Calculated properties

TiCu₄Te₄ [I-42m, tetragonal] by BEEF-vdW => cell volume (18 atoms) 450.8 Å³
MoLuN₃ [R3c, rhombohedral] by SevenNet-0 (machine-learned potential) => cell volume (hexagonal axes, 30 atoms) 383.1 Å³
As2Si3O9 [P63/m] by PET-OMAD-S+D3(BJ) (machine-learned potential) => unit cell volume 359.7 Å³, number of formula units Z 2
HAsO₃ [P2₁/c, monoclinic] by DFT-HSE06 => unit cell volume (Z = 4) 269.6 Å³
SbB₃N₄ [P-4m2, tetragonal] by r²SCAN+D3(BJ) => cell volume (8 atoms) 64.79 Å³
PbHg2ZnS4 [I-42m] by r²SCAN+rVV10+SOC => unit cell volume 406.8 Å³, number of atoms in the cell 16
Zr2AuB2 [Cmmm] by r²SCAN+SOC => cell volume V 142.3 Å³, number of atoms in the cell 10, volume per atom 14.23 Å³
Ti2V2C3 [C2/m] by DFT-PBEsol => unit cell volume 147.7 Å³, number of atoms in the cell 14